First-principles data

[r²SCAN] monoclinic Co1 Cs1 Hf1 S3 (P2_1/m): total magnetic moment per atom = 0.00 μ_B/atom
[r2SCAN+U] triclinic Cu1 Mo3 Na4 O12 (P-1): total magnetic moment per atom = 0.00 μ_B/atom